Calculated properties

According to PET-OMat-S (machine-learned potential), VWCuPt (Pmmm, orthorhombic) has a lowest optical phonon at the zone centre (negative if imaginary) of 110.7 cm⁻¹.

According to HSE06, KCaGeCl5 (C2/c, monoclinic) has a computed least direct gap of 4.75 eV and a computed band gap with spin-orbit coupling of 4.69 eV.

According to r2SCAN with hybrid band edges, the Y0.7Mg0.3O1.35/4H-SiC interface (remark: a learned potential made the glass; this method failed a lab check: barrier for electrons) has an electron barrier of -0.0890 eV.

According to r2SCAN, Cu5Ga2Al (I4/mmm, tetragonal) has an interband ε2 (0.5 eV) of 21, an interband ε2 (0.75 eV) of 11, an interband ε2 (1 eV) of 28, an interband ε2 (1.25 eV) of 25, an interband ε2 (1.5 eV) of 21 and an interband ε2 (2 eV) of 18.

According to LDA, Sn3Si2Ge (Imm2) (-1.5% biaxial strain in the (001) plane, other dimensions held) (remark: without LO-TO splitting) has a highest zone-center phonon frequency of 404 cm⁻¹.

At the r2SCAN+rVV10 shifted to the HSE06 gap level, C11H10N2O2S2 (P-1) shows a refractive index at 589 nm (at 31° from a) of 1.59, a refractive index at 589 nm (at 30° from c) of 2.09 and a refractive index at 589 nm (at 33° from b) of 2.38.

At the r2SCAN level, Ag2InGaS4 (I-4, tetragonal) shows a powder d of 16.3 pm/V, a largest d with pump and harmonic polarised alike of 22.3 pm/V and a Miller ratio of 0.104 pm/V.

According to r2SCAN+U, Mn2VF6 (P42/mnm, tetragonal) has an energy above hull of 2 meV/atom and a density of 3.91 g/cm³.